According to r2SCAN, ScPt4ZnGa2 in P4/mmm has an electrons per atom (filled shells, Sc 3d) of 1.9, a band centre from the Fermi level (filled shells, Sc 3d) of -3.35 eV, an electrons per atom (filled shells, Pt 5d) of 9.1, a band centre from the Fermi level (filled shells, Pt 5d) of -3.80 eV, an electrons per atom (filled shells, Zn 3d) of 10 and a band centre from the Fermi level (filled shells, Zn 3d) of -7.72 eV.
According to r2SCAN, Rb3PdH5 in P4/mbm has a rms displacement along one axis at 298 K (Rb) of 0.191 Å, a rms displacement along one axis at 298 K (Pd) of 0.145 Å and a rms displacement along one axis at 298 K (H) of 0.239 Å.
At the r2SCAN level, Ta6V2Pd in Immm (+0.5% uniaxial strain parallel to [010]) shows a density of states within about 0.2 eV of the Fermi level of 0.840 states/eV per atom, an energy relative to the unstrained cell of 0.288 meV/atom and a uniaxial stress, positive in tension of 1.021 GPa.
At the r2SCAN level, L12 VRh3 (-0.75% uniaxial strain parallel to [111]) (remark: without LO-TO splitting) shows a highest zone-center phonon of 238 cm⁻¹.
At the HSE06 level, interstitial Ge (Ge_i) diffusion in rhombohedral lanthanum aluminium oxide (4+ charge state) shows a migration barrier (along [1 2 -1]) of 1.51 eV.
At the the study of doping limits (r2SCAN, against HSE06's band edges) level, CuHg2GaSe4 in I-42m shows a n-type doping limit below the conduction-band bottom of -0.36 eV and a p-type doping limit above the valence-band top of 0.28 eV.
At the r2SCAN level, YbNi2Sn in Fm-3m shows an electrons per atom (filled shells, Yb 5d) of 2.5, a band centre from the Fermi level (filled shells, Yb 5d) of -3.41 eV, an electrons per atom (filled shells, Yb 4f) of 13.5, a band centre from the Fermi level (filled shells, Yb 4f) of -0.77 eV, an electrons per atom (filled shells, Ni 3d) of 8.9 and a band centre from the Fermi level (filled shells, Ni 3d) of -1.64 eV.
According to r2SCAN, Ti4ZnGaN2 in P-6m2 has an interband ε2 (0.5 eV) of 52, an interband ε2 (0.75 eV) of 45, an interband ε2 (1 eV) of 51, an interband ε2 (1.25 eV) of 33, an interband ε2 (1.5 eV) of 23 and an interband ε2 (2 eV) of 18.
At the r2SCAN level, Al5As3Se3 in Pmm2 shows a bulk modulus of 52 GPa.
According to RS-DDH, Zn2SSe in P-4m2 has a calculated smallest direct gap of 2.780 eV.
At the r2SCAN level, Y3AgGa in Cmcm shows a mean Bader basin volume (Y) of 20.8 Å³, a mean Bader basin volume (Ag) of 30.6 Å³ and a mean Bader basin volume (Ga) of 32.3 Å³.
At the HSE06 level, Sc2Zn3Ge in R-3m shows a lowest optical phonon at the zone centre (negative if imaginary) of 82.29 cm⁻¹.
At the PBEsol level, a substitutional S impurity at the O site (S_O) (site 1 of 3) in double perovskite MgLa2HfO6 (1-in-24 replacement) shows a calculated widest gap near the Fermi level of 3.862 eV and a calculated gap between filled and empty levels of 3.862 eV.
According to r2SCAN, ZrTa2C in Cmmm has an elastic constant (C11) of 356 GPa, an elastic constant (C12) of 118 GPa, an elastic constant (C13) of 71.1 GPa, an elastic constant (C22) of 369 GPa, an elastic constant (C23) of 107 GPa and an elastic constant (C33) of 376 GPa.
At the r2SCAN level, Ni4In2N in I4/mmm shows an absorption of a small sphere in water (400 to 700 nm) of 16 μm²/μm³ and an absorption of a small sphere in water (700 to 1350 nm) of 6.8 μm²/μm³.
At the r2SCAN+rVV10 level, Y3SbP in Pnma shows an electrons per atom (filled shells, Y 4d) of 2.1, a band centre from the Fermi level (filled shells, Y 4d) of -2.18 eV, an electrons per atom (filled shells, Sb 5s) of 1.5, a band centre from the Fermi level (filled shells, Sb 5s) of -9.76 eV, an electrons per atom (filled shells, Sb 5p) of 3.8 and a band centre from the Fermi level (filled shells, Sb 5p) of -3.00 eV.
At the r2SCAN level, Ti5PtSb2 in I4/mcm shows a field gradient Vzz (Sb) of 14.9 ×10²¹ V/m², a field gradient's asymmetry (Sb) of 0.65, a quadrupole coupling size (Sb) of 196 MHz and a highest NQR line (Sb) of 55.0 MHz.
According to r2SCAN, Eu4Cd2TlPb in P4/mmm has a mean Bader charge (Eu) of 1.18 e, a mean Bader charge (Cd) of -0.87 e, a mean Bader charge (Tl) of -1.41 e and a mean Bader charge (Pb) of -1.56 e.
According to r2SCAN, Sc12Co5Te in Immm has a states at the Fermi level per eV per atom of its element (Sc 3d) of 0.41, a states at the Fermi level per eV per atom of its element (Co 3d) of 0.26, a states at the Fermi level per eV per atom of its element (Te 5s) of 0.008 and a states at the Fermi level per eV per atom of its element (Te 5p) of 0.037.
At the r2SCAN+rVV10 level, C5H18B9N in P-1 shows a distance to the next valence band of 0.00 eV.
At the r2SCAN level, TaRhPt4 in C2/m shows a resistivity times mean free path along worst axis of 12.2 ×10⁻¹⁶ Ω m².
At the r2SCAN+rVV10 level, C11H14N2O2 in C2/c shows a bulk over shear modulus of 1.82, a longitudinal sound speed of 4.42 km/s, a transverse sound speed of 2.49 km/s, a mean sound speed of 2.77 km/s, a Debye temperature of 404 K and a minimum lattice thermal conductivity of 1.3 W/(m K).
According to r2SCAN+rVV10, Sr3BiN(110) covered by YNi2(110) (remark: this method failed a lab check: work of separation) has a work of separation of 1.94 J/m².
At the r2SCAN level, a (110)-oriented surface of Cs2NaTiCl6 in Fm-3m (film thickness 10.9 Å) shows a surface ionization energy of 4.60 eV.
At the r2SCAN+rVV10 level, Au3SbTe in R3m shows a mean Bader charge (Au) of -0.26 e, a mean Bader charge (Sb) of 0.66 e and a mean Bader charge (Te) of 0.12 e.
At the r2SCAN level, Pd2CuIn in P4/mmm shows an electrons per atom (filled shells, Pd 4d) of 9.4, a band centre from the Fermi level (filled shells, Pd 4d) of -3.12 eV, an electrons per atom (filled shells, Cu 3d) of 9.8, a band centre from the Fermi level (filled shells, Cu 3d) of -2.55 eV, an electrons per atom (filled shells, In 5s) of 1.2 and a band centre from the Fermi level (filled shells, In 5s) of -6.26 eV.
At the r2SCAN level, Sc2Ga3 in Cmcm shows a formation energy of -0.63 eV per atom.
According to PBEsol, ZrTa2Ir2Ga2 in R-3m has a calculated band gap of 0.00 eV.
At the r2SCAN+rVV10 level, CrGeOS in Amm2 shows a mean Bader charge (Cr) of 1.45 e, a mean Bader charge (Ge) of 0.60 e, a mean Bader charge (O) of -1.22 e and a mean Bader charge (S) of -0.83 e.
According to HSE06, MoPt2 in Immm (-2% uniaxial strain along [010]) has a lowest optical phonon at the zone centre (negative if imaginary) of 117.1 cm⁻¹.
At the MS-PBEl level, W substituting for Nb in Ta6Nb2CN3 in P2/m (1 in 4) (remark: doubtful: it includes the strain energy of another functional's geometry) shows a substitution energy of 1.32 eV.
According to r2SCAN, Sr2Ru2Ge2N in C2/m has an elastic constant (C11) of 177 GPa, an elastic constant (C12) of 45.6 GPa, an elastic constant (C13) of 30.6 GPa, an elastic constant (C22) of 131 GPa, an elastic constant (C23) of 55.0 GPa and an elastic constant (C33) of 98.5 GPa.